ZnCN2(100) [I-42d] on top of Si3Ge(210) [P-4m2] [diamond structure (310)] by r2SCAN+rVV10 → work of separation W_sep 1.47 J/m², shortest nearest-neighbor distance across the interface 1.83 Å, interface dipole barrier -0.20 eV